DFT-r2SCAN run on cubic PbGeO3 in Pm-3m finished: Pb-site Vzz = 0.00 ×10²¹ V/m², Ge-site Vzz = 0.00 ×10²¹ V/m², O-site Vzz = 12.6 ×10²¹ V/m², ηQ(O) = 0.00, absolute value of the nuclear quadrupole coupling constant of oxygen = 7.83 MHz, highest-frequency O NQR line = 2.35 MHz
r²SCAN+rVV10 run on monoclinic MoHS in P2_1/m finished: CIE L* = 63, CIE a* = -1, b* = -1, CIELAB chroma = 1
DFT-HSE06 run on orthorhombic CoIr2Mo in Cmcm, Ni replacing Co, 1 of 8 replaced finished: average DOS within approximately ±0.4 eV of the Fermi level = 0.614 states/eV per atom
DFT-r2SCAN run on (131)-oriented orthorhombic IrMn5 surface in Cmmm, top layer IrMn5, then IrMn5 finished: surface energy γ = 1.79 J/m^2
r²SCAN+rVV10 run on orthorhombic BNH2Br2 in Cmc2_1 finished: distance to the convex hull = 44 meV atom⁻¹, cohesive energy Ec = 3.81 eV atom⁻¹, crystallographic density Dx = 3.14 g/cm^3
DFT-r2SCAN run on Zr2ZnAs in P21/m, (11-2) surface finished: work function φ = 4.00 eV
r²SCAN+rVV10 run on monoclinic ThRb2Te3 in C2/m finished: average volume per atom = 41.4 Å³/atom
r²SCAN+rVV10 run on monoclinic C8H6N4O2 in P2_1/c finished: formation energy per atom = -0.11 eV atom⁻¹
r²SCAN+rVV10 with HSE06 band edges run on AlGaAs2(112) [zincblende (110)]/Bi2GeO5(100) finished: hole barrier from AlGaAs2 into Bi2GeO5 = 2.75 eV
DFT-r2SCAN run on La2Si3O9 in C2/m finished: energy separation ΔE to the next valence band = 0.04 eV
DFT-PBEsol run on cubic InPd3 in Pm-3m, +1.5% equibiaxial strain in (111), other strain components zero finished: average DOS within approximately ±0.2 eV of the Fermi level = 0.852 states/eV per atom, Fermi velocity averaged over the Fermi surface = 3.395 10⁵ m/s, energy difference ΔE with respect to the unstrained lattice = 8.227 meV atom⁻¹, mean biaxial stress (tension positive) = 5.354 GPa
MACE-MPA-0 (machine-learned potential) run on orthorhombic ordered Si0.5Sn0.5 in Pmma, 4 GPa finished: average volume per atom = 25.8 Å³/atom
r²SCAN+rVV10 run on tetragonal Hg2GePo4 in I-4 finished: formation energy per atom = -0.01 eV atom⁻¹
DFT-r2SCAN run on AgGa8 in I4/mmm finished: n(Ag 4d) per atom summed over filled states = 9.7, occupied Ag 4d band center relative to the Fermi level = -5.40 eV, n(Ga 4s) per atom summed over filled states = 1.2, occupied Ga 4s band center relative to the Fermi level = -5.28 eV, n(Ga 4p) per atom summed over filled states = 1.8, occupied Ga 4p band center relative to the Fermi level = -4.44 eV
DFT-r2SCAN run on orthorhombic Cu3NiLa4 in Pmm2 finished: distance to the convex hull = 18 meV atom⁻¹, cohesive energy Ec = 4.18 eV atom⁻¹, crystallographic density Dx = 6.84 g/cm^3
r²SCAN+rVV10 run on Sc2C(0001)/Nb5Te4(110) stack finished: work of separation W_sep = 1.97 J/m^2, minimum interfacial distance = 2.77 Å, work function difference (Sc2C minus Nb5Te4) = 0.280 eV
DFT-r2SCAN run on orthorhombic SnIn5Ru6 in Cmmm, biaxial ε∥ = +1%, (001) plane finished: average volume per atom = 16.6 Å³/atom
r²SCAN+rVV10 run on SrEuGeSe4 in Ama2 finished: average volume per atom = 28.2 Å³/atom
DFT-HSE06 run on parawollastonite (CaSiO3) in P2_1/c, interstitial H atom finished: (+1/-1) thermodynamic transition level above the valence band edge = 4.59 eV, (+1/-1) thermodynamic transition level below the conduction band edge = 2.12 eV
DFT (LDA) run on orthorhombic ordered PbGe0.8Sn0.2 in Imm2 (remark: doubtful: it includes the strain energy of another functional's geometry) finished: formation energy per atom = 0.25 eV atom⁻¹
r²SCAN+rVV10 run on monoclinic Bi2In5 in C2/m finished: average volume per atom = 29.2 Å³/atom
r²SCAN+U run on monoclinic TaFeZn2O6 in P2_1/m finished: highest spin moment in any atom-centred sphere = 4.02 Bohr magnetons, ΔE (lowest non-altermagnetic order minus lowest altermagnetic order) = -8.7 meV per magnetic atom
DFT-r2SCAN run on tetragonal MoV4Si3 in I4/mcm, with the lattice vectors of Nb4MoSi3 finished: mean NN distance = 2.597 Å, mean bond length between the V site and its 15 nearest neighbours = 2.966 Å
WC run on tetragonal Bi3Ag4Mg4Sb in I4mm (remark: doubtful: it includes the strain energy of another functional's geometry) finished: formation energy per atom = -0.16 eV atom⁻¹